Computed values

1. Ba1 Mg2 P2 in P-3m1: LDA heat of formation -1.0 eV atom⁻¹
2. CuY2SnS6 in P-6m2: PW91 (remark: doubtful: it includes the strain energy of another functional's geometry) heat of formation -1.0 eV atom⁻¹
3. In1 Li1 Pd4 Si1 in P4/mmm: r2SCAN heat of formation -0.6 eV atom⁻¹
4. Y2AlGe in Amm2: PBE heat of formation -0.7 eV atom⁻¹
5. Ag1 Cs2 Cu1 F6 in Fm-3m: r2SCAN heat of formation -2.2 eV atom⁻¹
6. Heusler Ru2TiSn in Fm-3m: r2SCANh heat of formation -0.8 eV atom⁻¹
7. Co2 Sc2 Sn1 in P4/mbm: r2SCAN heat of formation -0.4 eV atom⁻¹
8. ω-Zr in P6/mmm: r2SCAN heat of formation 0.0 eV atom⁻¹
9. As1 Au1 Sr2 in Fm-3m: r2SCAN heat of formation -1.1 eV atom⁻¹
10. ZnP2O6 in P1: r2SCAN heat of formation -2.2 eV atom⁻¹ [lab value: ZnP2O6 (phase not stated): formation enthalpy = -497.9 kcal/mol (single crystal, 298.15 K)]
11. Au1 Li1 S1 in Fddd: r2SCAN+D4 heat of formation -0.8 eV atom⁻¹
12. Cu2CdSe6 in Pmn21, no spin: r2SCAN heat of formation -0.2 eV atom⁻¹
13. Pb2 S1 Se1 in P4/nmm: PBE (remark: doubtful: it includes the strain energy of another functional's geometry) heat of formation -0.5 eV atom⁻¹
14. Br2 Cl5 Si3 in P-1: r2SCAN+D4 heat of formation -1.0 eV atom⁻¹
15. Cu1 Sc1 Sn1 in F-43m: PET-MAD-S 1.6 (machine-learned potential) heat of formation -0.6 eV atom⁻¹
16. Li2CaTiO4 in Pnma: r2SCAN heat of formation -2.9 eV atom⁻¹
17. Ca3 La2 Te6 in R-3m: r2SCAN+rVV10 heat of formation -1.8 eV atom⁻¹
18. Sr2AlSbO6 in R3: HSE06 heat of formation -2.5 eV atom⁻¹
19. NiCr2S4 in I41/amd: r2SCAN heat of formation -0.9 eV atom⁻¹
20. In1 N2 Sc1 in P-4m2: r2SCAN (remark: doubtful: it includes the strain energy of another functional's geometry) heat of formation -1.0 eV atom⁻¹
21. brannerite-type ZnV2O6: r2SCAN+U heat of formation -2.2 eV atom⁻¹
22. La1 Po1 in P-6m2: r2SCAN+rVV10 heat of formation -1.5 eV atom⁻¹
23. Al3 Co1 in Pm-3m: PBE (remark: doubtful: it includes the strain energy of another functional's geometry) heat of formation -0.2 eV atom⁻¹ [lab value: Al3 Co1 (phase not stated): formation enthalpy = -36.4 kcal/mol (298 K)]
24. MnAg4 in P-3m1: r2SCAN heat of formation 0.0 eV atom⁻¹